DFT results

BaIn2Te4 (No. 66) by HSE06 + spin-orbit coupling → conductivity-to-relaxation-time ratio (undoped, a direction, 900 K) 0.0012 ×10¹⁸ per Ω m s, intrinsic σ/τ along b at 900 K 0.00072 ×10¹⁸ per Ω m s, σcc/τ at zero doping and T = 900 K 0.00074 ×10¹⁸ per Ω m s
ordered BeSnAs0.5P1.5 (No. 5) by r²SCAN + spin-orbit coupling (remark: The undoped crystal's own electrons and holes change the coefficient by 10 μV/K or more up to 10¹⁸ per cm³ at 900 K, and the second set's often at heavier doping and lower temperature too. Those values hang on the gap, and on giving electrons and holes the same relaxation time. r2SCAN usually makes a gap too narrow. HSE06 gives these bands a gap of 1.44 eV) → σ/τ in the direction of maximum conductivity at zero doping and T = 600 K 0.00029 ×10¹⁸ per Ω m s, σ/τ in the direction of maximum conductivity at zero doping and T = 900 K 0.017 ×10¹⁸ per Ω m s, second-highest principal conductivity over scattering time at 600 K without doping 0.00026 ×10¹⁸ per Ω m s, second-highest principal conductivity over scattering time at 900 K without doping 0.015 ×10¹⁸ per Ω m s, undoped σ/τ along the least conducting axis at 600 K 9.9e-05 ×10¹⁸ per Ω m s, undoped σ/τ along the least conducting axis at 900 K 0.0063 ×10¹⁸ per Ω m s
beta-ZrNI by r²SCAN + spin-orbit coupling (remark: The undoped crystal's own electrons and holes change the coefficient by 10 μV/K or more up to 10¹⁸ per cm³ at 600 K and up to 10¹⁹ at 900 K, and the second set's often at heavier doping and lower temperature too. Those values hang on the gap, and on giving electrons and holes the same relaxation time. r2SCAN usually makes a gap too narrow. HSE06 gives these bands a gap of 1.07 eV) → conductivity-to-relaxation-time ratio (undoped, a direction, 300 K) 3.2e-05 ×10¹⁸ per Ω m s, conductivity-to-relaxation-time ratio (undoped, a direction, 600 K) 0.030 ×10¹⁸ per Ω m s, conductivity-to-relaxation-time ratio (undoped, a direction, 900 K) 0.35 ×10¹⁸ per Ω m s, σcc/τ at zero doping and T = 300 K 3.5e-06 ×10¹⁸ per Ω m s, σcc/τ at zero doping and T = 600 K 0.0024 ×10¹⁸ per Ω m s, σcc/τ at zero doping and T = 900 K 0.023 ×10¹⁸ per Ω m s
AlSiP3 (No. 62) by r²SCAN + spin-orbit coupling (remark: The undoped crystal's own electrons and holes change the coefficient by 10 μV/K or more up to 10¹⁸ per cm³ at 600 K and up to 10¹⁹ at 900 K, and the second set's often at heavier doping and lower temperature too. Those values hang on the gap, and on giving electrons and holes the same relaxation time. r2SCAN usually makes a gap too narrow. HSE06 gives these bands a gap of 0.87 eV) → σcc/τ at zero doping and T = 300 K 0.00012 ×10¹⁸ per Ω m s, σcc/τ at zero doping and T = 600 K 0.050 ×10¹⁸ per Ω m s, σcc/τ at zero doping and T = 900 K 0.46 ×10¹⁸ per Ω m s
ordered Sn0.2Ge0.8Te0.8Se0.2 (No. 160) by r²SCAN + spin-orbit coupling (remark: The undoped crystal's own electrons and holes change the coefficient by 10 μV/K or more up to 10¹⁸ per cm³ at 600 K and up to 10¹⁹ at 900 K, and the second set's often at heavier doping and lower temperature too. Those values hang on the gap, and on giving electrons and holes the same relaxation time. r2SCAN usually makes a gap too narrow. HSE06 gives these bands a gap of 0.61 eV) → intrinsic conductivity per unit relaxation time (σ/τ) at T = 300 K 0.00043 ×10¹⁸ per Ω m s, intrinsic conductivity per unit relaxation time (σ/τ) at T = 600 K 0.13 ×10¹⁸ per Ω m s, intrinsic conductivity per unit relaxation time (σ/τ) at T = 900 K 1.1 ×10¹⁸ per Ω m s
TiRuSi (Pnma) by r²SCAN + spin-orbit coupling (remark: The undoped crystal's own electrons and holes change the coefficient by 10 μV/K or more up to 10²¹ per cm³ at 300 K, up to 10²¹ at 600 K and up to 10²¹ at 900 K, and the second set's often at heavier doping and lower temperature too. Those values, of which some even have their sign reversed, hang on the overlap, and on giving electrons and holes the same relaxation time. HSE06 gives these bands no gap) → intrinsic conductivity per unit relaxation time (σ/τ) at T = 300 K 37 ×10¹⁸ per Ω m s, intrinsic conductivity per unit relaxation time (σ/τ) at T = 600 K 42 ×10¹⁸ per Ω m s, intrinsic conductivity per unit relaxation time (σ/τ) at T = 900 K 50 ×10¹⁸ per Ω m s
PdO2 (Pnnm) by r²SCAN + spin-orbit coupling (remark: The undoped crystal's own electrons and holes change the coefficient by 10 μV/K or more up to 10²⁰ per cm³ at 600 K and up to 10²¹ at 900 K, and the second set's often at heavier doping and lower temperature too. Those values, of which some even have their sign reversed, hang on the gap, and on giving electrons and holes the same relaxation time. r2SCAN usually makes a gap too narrow. HSE06 gives these bands a gap of 1.41 eV) → σcc/τ at zero doping and T = 300 K 0.00086 ×10¹⁸ per Ω m s, σcc/τ at zero doping and T = 600 K 0.22 ×10¹⁸ per Ω m s, σcc/τ at zero doping and T = 900 K 2.0 ×10¹⁸ per Ω m s
inverse perovskite Sc3InC by HSE06 + spin-orbit coupling → intrinsic conductivity per unit relaxation time (σ/τ) at T = 300 K 14 ×10¹⁸ per Ω m s, intrinsic conductivity per unit relaxation time (σ/τ) at T = 600 K 16 ×10¹⁸ per Ω m s, intrinsic conductivity per unit relaxation time (σ/τ) at T = 900 K 19 ×10¹⁸ per Ω m s
K2AgSb (No. 63) by r²SCAN + spin-orbit coupling (remark: The undoped crystal's own electrons and holes change the coefficient by 10 μV/K or more up to 10¹⁸ per cm³ at 900 K, and the second set's often at heavier doping and lower temperature too. Those values hang on the gap, and on giving electrons and holes the same relaxation time. r2SCAN usually makes a gap too narrow. HSE06 gives these bands a gap of 1.67 eV) → intrinsic conductivity per unit relaxation time (σ/τ) at T = 900 K 0.0017 ×10¹⁸ per Ω m s
SmCuSn (No. 186) by r²SCAN + spin-orbit coupling (remark: The undoped crystal's own electrons and holes change the coefficient by 10 μV/K or more up to 10²⁰ per cm³ at 300 K, up to 10²⁰ at 600 K and up to 10²¹ at 900 K, and the second set's often at heavier doping and lower temperature too. Those values, of which some even have their sign reversed, hang on the overlap, and on giving electrons and holes the same relaxation time. r2SCAN can close a real gap. In the DFT code and without spin-orbit coupling, HSE06 gives these bands no gap) → conductivity-to-relaxation-time ratio (undoped, a direction, 300 K) 84 ×10¹⁸ per Ω m s, conductivity-to-relaxation-time ratio (undoped, a direction, 600 K) 84 ×10¹⁸ per Ω m s, conductivity-to-relaxation-time ratio (undoped, a direction, 900 K) 85 ×10¹⁸ per Ω m s, σcc/τ at zero doping and T = 300 K 28 ×10¹⁸ per Ω m s, σcc/τ at zero doping and T = 600 K 29 ×10¹⁸ per Ω m s, σcc/τ at zero doping and T = 900 K 32 ×10¹⁸ per Ω m s
CaGaN (No. 129) by HSE06 + spin-orbit coupling → conductivity-to-relaxation-time ratio (undoped, a direction, 300 K) 590 ×10¹⁸ per Ω m s, conductivity-to-relaxation-time ratio (undoped, a direction, 600 K) 590 ×10¹⁸ per Ω m s, conductivity-to-relaxation-time ratio (undoped, a direction, 900 K) 590 ×10¹⁸ per Ω m s, σcc/τ at zero doping and T = 300 K 67 ×10¹⁸ per Ω m s, σcc/τ at zero doping and T = 600 K 67 ×10¹⁸ per Ω m s, σcc/τ at zero doping and T = 900 K 66 ×10¹⁸ per Ω m s
Sr2CdAs2 (No. 36) by r²SCAN + spin-orbit coupling (remark: The undoped crystal's own electrons and holes change the coefficient by 10 μV/K or more up to 10¹⁸ per cm³ at 900 K, and the second set's often at heavier doping and lower temperature too. Those values hang on the gap, and on giving electrons and holes the same relaxation time. r2SCAN usually makes a gap too narrow. HSE06 gives these bands a gap of 1.19 eV) → intrinsic conductivity per unit relaxation time (σ/τ) at T = 600 K 0.00021 ×10¹⁸ per Ω m s, intrinsic conductivity per unit relaxation time (σ/τ) at T = 900 K 0.0095 ×10¹⁸ per Ω m s
BaCuN (No. 15) by HSE06 + spin-orbit coupling → undoped σ/τ along the least conducting axis at 300 K 1.9e-05 ×10¹⁸ per Ω m s, undoped σ/τ along the least conducting axis at 600 K 0.013 ×10¹⁸ per Ω m s, undoped σ/τ along the least conducting axis at 900 K 0.15 ×10¹⁸ per Ω m s
WMoS4 (P-6m2) by r²SCAN + spin-orbit coupling (remark: The undoped crystal's own electrons and holes change the coefficient by 10 μV/K or more up to 10¹⁸ per cm³ at 900 K, and the second set's often at heavier doping and lower temperature too. Those values hang on the gap, and on giving electrons and holes the same relaxation time. r2SCAN usually makes a gap too narrow. HSE06 gives these bands a gap of 1.34 eV) → intrinsic conductivity per unit relaxation time (σ/τ) at T = 600 K 0.00059 ×10¹⁸ per Ω m s, intrinsic conductivity per unit relaxation time (σ/τ) at T = 900 K 0.025 ×10¹⁸ per Ω m s
Ag3SnP7 (No. 11) by r²SCAN + spin-orbit coupling (remark: The undoped crystal's own electrons and holes change the coefficient by 10 μV/K or more up to 10¹⁸ per cm³ at 600 K and up to 10¹⁹ at 900 K, and the second set's often at heavier doping and lower temperature too. Those values hang on the gap, and on giving electrons and holes the same relaxation time. r2SCAN usually makes a gap too narrow. HSE06 gives these bands a gap of 1.09 eV) → σ/τ in the direction of maximum conductivity at zero doping and T = 600 K 0.011 ×10¹⁸ per Ω m s, σ/τ in the direction of maximum conductivity at zero doping and T = 900 K 0.19 ×10¹⁸ per Ω m s, second-highest principal conductivity over scattering time at 600 K without doping 0.0093 ×10¹⁸ per Ω m s, second-highest principal conductivity over scattering time at 900 K without doping 0.16 ×10¹⁸ per Ω m s, undoped σ/τ along the least conducting axis at 600 K 0.0043 ×10¹⁸ per Ω m s, undoped σ/τ along the least conducting axis at 900 K 0.088 ×10¹⁸ per Ω m s
SiAsSe3 (No. 148) by HSE06 + spin-orbit coupling → conductivity-to-relaxation-time ratio (undoped, a direction, 900 K) 0.00021 ×10¹⁸ per Ω m s, σcc/τ at zero doping and T = 900 K 0.00035 ×10¹⁸ per Ω m s
RuAsP (No. 31) by HSE06 + spin-orbit coupling → intrinsic conductivity per unit relaxation time (σ/τ) at T = 600 K 0.00087 ×10¹⁸ per Ω m s, intrinsic conductivity per unit relaxation time (σ/τ) at T = 900 K 0.039 ×10¹⁸ per Ω m s
ordered Sr3Sb0.5P1.5 (No. 11) by r²SCAN + spin-orbit coupling (remark: The undoped crystal's own electrons and holes change the coefficient by 10 μV/K or more up to 10¹⁸ per cm³ at 900 K, and the second set's often at heavier doping and lower temperature too. Those values hang on the gap, and on giving electrons and holes the same relaxation time. r2SCAN usually makes a gap too narrow. HSE06 gives these bands a gap of 1.28 eV) → intrinsic conductivity per unit relaxation time (σ/τ) at T = 600 K 0.00016 ×10¹⁸ per Ω m s, intrinsic conductivity per unit relaxation time (σ/τ) at T = 900 K 0.011 ×10¹⁸ per Ω m s
ordered Bi2Te2.5Se0.5 (No. 12) by HSE06 + spin-orbit coupling → σ/τ in the direction of maximum conductivity at zero doping and T = 300 K 45 ×10¹⁸ per Ω m s, σ/τ in the direction of maximum conductivity at zero doping and T = 600 K 49 ×10¹⁸ per Ω m s, σ/τ in the direction of maximum conductivity at zero doping and T = 900 K 55 ×10¹⁸ per Ω m s, second-highest principal conductivity over scattering time at 300 K without doping 24 ×10¹⁸ per Ω m s, second-highest principal conductivity over scattering time at 600 K without doping 31 ×10¹⁸ per Ω m s, second-highest principal conductivity over scattering time at 900 K without doping 39 ×10¹⁸ per Ω m s
CaB2C2 (No. 140) by HSE06 + spin-orbit coupling → conductivity-to-relaxation-time ratio (undoped, a direction, 600 K) 0.00093 ×10¹⁸ per Ω m s, conductivity-to-relaxation-time ratio (undoped, a direction, 900 K) 0.043 ×10¹⁸ per Ω m s, σcc/τ at zero doping and T = 600 K 0.00069 ×10¹⁸ per Ω m s, σcc/τ at zero doping and T = 900 K 0.032 ×10¹⁸ per Ω m s
BaCaMgSbP (Cmc21) by HSE06 + spin-orbit coupling → intrinsic conductivity per unit relaxation time (σ/τ) at T = 600 K 4.9e-05 ×10¹⁸ per Ω m s, intrinsic conductivity per unit relaxation time (σ/τ) at T = 900 K 0.0041 ×10¹⁸ per Ω m s
CuAu-ordered CuAlSe2 by r²SCAN + spin-orbit coupling → intrinsic conductivity per unit relaxation time (σ/τ) at T = 900 K 0.00046 ×10¹⁸ per Ω m s
GeAsTe3 (No. 162) by HSE06 + spin-orbit coupling → conductivity-to-relaxation-time ratio (undoped, a direction, 300 K) 0.00011 ×10¹⁸ per Ω m s, conductivity-to-relaxation-time ratio (undoped, a direction, 600 K) 0.045 ×10¹⁸ per Ω m s, conductivity-to-relaxation-time ratio (undoped, a direction, 900 K) 0.42 ×10¹⁸ per Ω m s, σcc/τ at zero doping and T = 300 K 3.8e-05 ×10¹⁸ per Ω m s, σcc/τ at zero doping and T = 600 K 0.020 ×10¹⁸ per Ω m s, σcc/τ at zero doping and T = 900 K 0.23 ×10¹⁸ per Ω m s
TlDySe2 (R-3m) by DFT-HSE06 → intrinsic conductivity per unit relaxation time (σ/τ) at T = 900 K 0.00026 ×10¹⁸ per Ω m s